Computed values

- strontium magnesium cobalt fluoride (SrMgCo2F8) [P2/m]: r²SCAN+U logarithmic derivative of the magnetic moment with respect to volume 0.01, K 63.5 GPa
- Ag2RhF6 [P42/mnm]: r2SCAN logarithmic derivative of the magnetic moment with respect to volume 0.18, K 49.2 GPa
- aluminum titanium oxide (Al2Ti7O15) [P-1]: r²SCAN+U logarithmic derivative of the magnetic moment with respect to volume 0.40, K 212 GPa
- BaCa2VF8 [P2/m]: r²SCAN+U logarithmic derivative of the magnetic moment with respect to volume 0.02, K 62.5 GPa
- HfZrFe4 [F-43m]: r2SCAN logarithmic derivative of the magnetic moment with respect to volume 1.13, K 143 GPa
- Fe2AsP [Pmc21]: r2SCAN logarithmic derivative of the magnetic moment with respect to volume 3.01, K 118 GPa
- intermetallic Ti6PtBi2 [P-62m]: r2SCAN logarithmic derivative of the magnetic moment with respect to volume 7.18, K 102 GPa
- intermetallic ScMg2Ni9 [R-3m]: r2SCAN logarithmic derivative of the magnetic moment with respect to volume 1.64, K 155 GPa
- La2Ni3RhAs4 [P-4m2]: r2SCAN logarithmic derivative of the magnetic moment with respect to volume 3.11, K 126 GPa
- scandium manganese aluminum germanide (Sc3MnAl3Ge2) [P-62m]: r2SCAN logarithmic derivative of the magnetic moment with respect to volume 1.12, K 97.8 GPa
- AgCrO4 [Cmcm]: r2SCAN logarithmic derivative of the magnetic moment with respect to volume 0.53, K 39.2 GPa
- intermetallic Co3Al [Cmcm]: r2SCAN logarithmic derivative of the magnetic moment with respect to volume 0.74, K 174 GPa
- Ba6ZnRu2O12 [C2/m]: r2SCAN logarithmic derivative of the magnetic moment with respect to volume 0.34, K 99.6 GPa
- Tm-124 (Ba2TmCu4O8): r2SCAN (remark: 4f moments left out) logarithmic derivative of the magnetic moment with respect to volume 0.24, K 111 GPa
- Sr2HfIrO6 [C2/m]: r2SCAN logarithmic derivative of the magnetic moment with respect to volume 0.14, K 183 GPa
- chromium arsenide (Cr2As) [P4/nmm]: r2SCAN logarithmic derivative of the magnetic moment with respect to volume 0.81, K 82.3 GPa
- intermetallic Ba5Pd2Sn [I4/mcm]: r2SCAN logarithmic derivative of the magnetic moment with respect to volume 1.55, K 24.9 GPa
- intermetallic NiPd4Pt4 [I4/mmm]: r2SCAN logarithmic derivative of the magnetic moment with respect to volume 1.90, K 218 GPa
- intermetallic Co6IrPt [P-6m2]: r2SCAN logarithmic derivative of the magnetic moment with respect to volume 0.57, K 239 GPa
- intermetallic Ti5Co6Pd [Cmmm]: r2SCAN logarithmic derivative of the magnetic moment with respect to volume 1.63, K 167 GPa
- Ni2GaGeO6 [R3]: r²SCAN+U logarithmic derivative of the magnetic moment with respect to volume 0.41, K 216 GPa
- intermetallic FePtAl [Cmcm]: r2SCAN logarithmic derivative of the magnetic moment with respect to volume 0.48, K 185 GPa
- scandium cobalt silicide (Sc2CoSi2) [C2/m]: r2SCAN logarithmic derivative of the magnetic moment with respect to volume 2.72, K 121 GPa
- lanthanum manganese rhodium silicide (La2MnRhSi4) [Amm2]: r2SCAN logarithmic derivative of the magnetic moment with respect to volume 0.74, K 105 GPa
- intermetallic VCu5Zn4 [P4/mmm]: r2SCAN logarithmic derivative of the magnetic moment with respect to volume 1.85, K 135 GPa
- palladium gold fluoride (PdAuF4) [C2/c]: r2SCAN logarithmic derivative of the magnetic moment with respect to volume -0.75, K 31.2 GPa
- intermetallic GdPdIn [P-62m]: r2SCAN logarithmic derivative of the magnetic moment with respect to volume 0.09, K 92.1 GPa
- iron gold nitride (Fe3AuN) [Pm-3m]: r2SCAN logarithmic derivative of the magnetic moment with respect to volume 0.55, K 196 GPa
- Ti2Fe2Co2InGa [P-4m2]: r2SCAN logarithmic derivative of the magnetic moment with respect to volume 1.83, K 139 GPa
- scandium bismuth sulfide (Sc5Bi3S) [P63/mcm]: r2SCAN logarithmic derivative of the magnetic moment with respect to volume 3.94, K 74.6 GPa
- Co2N [Cmmm]: r2SCAN logarithmic derivative of the magnetic moment with respect to volume 1.93, K 229 GPa
- intermetallic LaTaSn [P4/nmm]: r2SCAN logarithmic derivative of the magnetic moment with respect to volume 0.41, K 79.6 GPa